First-principles data

crystal	space group	theory	remark	result
F1 In1 S4 Sb2	C2/m, no. 12	rev-vdW-DF2	-	volume of the unit cell (Z = 4) 725.3 Å³
Ge4Sn2S3Se3	Cm	MACE-MPA-0 (machine-learned potential)	doubtful: it relaxed to a cell whose proportions differ from the given one's by over 8%	volume of the unit cell (24 atoms) 582.3 Å³
SrAl2SiO3N2	P212121	r²SCAN	-	volume of the unit cell 454.3 Å³; number of formula units Z 4
Cl1 F4 Na1	I-4m2, no. 119	r²SCAN	-	volume of the unit cell (Z = 2) 179.0 Å³
Fe2 Rh3 Si1	C2/m, no. 12	r²SCAN	-	volume of the unit cell (Z = 2) 155.8 Å³; volume per atom 12.98 Å³
Al1 Ga3 Sb4	P-43m, no. 215	r²SCAN	-	volume of the unit cell 232.3 Å³; number of formula units Z 1
TbAl2C2H	R-3m, no. 166	r²SCAN	-	volume of the unit cell (hexagonal axes) 446.8 Å³; number of atoms in the cell 36; volume per atom 12.41 Å³
N2 V1 W1	Imm2, no. 44	PET-OMAD-S (machine-learned potential)	-	volume of the unit cell (8 atoms) 74.13 Å³; volume per atom 9.266 Å³
Cu1 Ni1 Ti4	P4/mmm, no. 123	BEEF-vdW	-	volume of the unit cell (6 atoms) 90.98 Å³
PbGe(BO3)2	R-3	r2SCAN+rVV10	-	volume of the unit cell (hexagonal axes, 30 atoms) 327.3 Å³
Co1 Cr1 Fe2 O6	R32, no. 155	r2SCAN+U	-	volume of the unit cell (hexagonal axes, 60 atoms) 580.2 Å³; volume per atom 9.670 Å³
ZrPdSn	F-43m	PBEsol	-	volume of the unit cell 251.3 Å³; number of formula units Z 4
Ni3Sn2Bi2	Cm	MACE-MPA-0 (machine-learned potential)	-	volume of the unit cell (14 atoms) 278.6 Å³
Ag2 O5 Sb1 Sc1	P2_1/c, no. 14	r2SCAN+rVV10	-	volume of the unit cell 480.2 Å³; number of formula units Z 4; volume per atom 13.34 Å³
Ba1 N2 Zr1	P4/nmm, no. 129	r²SCAN	-	volume of the unit cell (Z = 2) 146.2 Å³; volume per atom 18.28 Å³
Cr1 Si1 V2	Ama2, no. 40	r²SCAN	-	volume of the unit cell (16 atoms) 195.2 Å³
Sr2ZrPbO6	P4/mmm	SevenNet-0 (machine-learned potential)	-	volume of the unit cell (Z = 1) 152.2 Å³
Ca1 Cd1 In6 Na6 O18 Sr4	C2, no. 5	r²SCAN	-	volume of the unit cell 964.8 Å³; number of formula units Z 2
Ca2 N2 Ni1	I4/mmm, no. 139	PBE	-	volume of the unit cell (Z = 2) 155.1 Å³
CaHfNb2B8	Immm	PBEsol	-	volume of the unit cell (24 atoms) 233.0 Å³; volume per atom 9.709 Å³
Am2 Ga1 O7 Sb1	Imma, no. 74	r²SCAN	-	volume of the unit cell (44 atoms) 557.9 Å³
mercury selenide	P6_3/mmc, no. 194	PBE	-	volume of the unit cell 99.48 Å³; number of atoms in the cell 4
Pd5 Sn1	R32, no. 155	rev-vdW-DF2	-	volume of the unit cell (hexagonal axes, Z = 3) 290.0 Å³
C13H11NO3S	P-1, no. 2	r2SCAN+rVV10	-	volume of the unit cell (58 atoms) 566.7 Å³; volume per atom 9.770 Å³
La8 O3 Pd2 S1 Se2	C2/m, no. 12	PBEsol	-	volume of the unit cell 721.5 Å³; number of formula units Z 2
strontium digallide	P6/mmm, no. 191	PET-MAD-S 1.6 (machine-learned potential)	-	volume of the unit cell (Z = 1) 76.09 Å³
C2 Hf1 Ti1	P4/nmm, no. 129	PBEsol	-	volume of the unit cell 89.15 Å³; number of formula units Z 2
Au1 Bi1 Te2	R-3m, no. 166	r2SCAN+rVV10	-	volume of the unit cell (hexagonal axes) 337.0 Å³; number of atoms in the cell 12
Ag8 Ca3	Im-3m, no. 229	r²SCAN	-	volume of the unit cell 975.9 Å³; number of atoms in the cell 44; volume per atom 22.18 Å³
ilmenite-type calcium stannate	-	r²SCAN	-	volume of the unit cell (hexagonal axes, Z = 6) 401.1 Å³; volume per atom 13.37 Å³
Pt1 Ru1 Ta2	C2/m, no. 12	r²SCAN	-	volume of the unit cell 257.0 Å³; number of formula units Z 4
W3Si5Ge	C2	r²SCAN	-	volume of the unit cell (Z = 2) 245.4 Å³